HgMgZn₂Te₄ (Pm) by DFT-PBEsol → conventional cell volume 245.5 Å³, number of formula units Z 1
AcFePtO6 (P312) by r2SCAN+U → volume of the unit cell 122.0 Å³, number of formula units Z 1
SnSi5C2Ge4 (Pm) by DFT-PBEsol → unit-cell volume 211.8 Å³, number of atoms in the cell 12, volume per atom 17.65 Å³
Th₂O₃Te (P4/nmm) by DFT (r2SCAN) → volume of the conventional unit cell (12 atoms) 234.7 Å³, volume per atom 19.56 Å³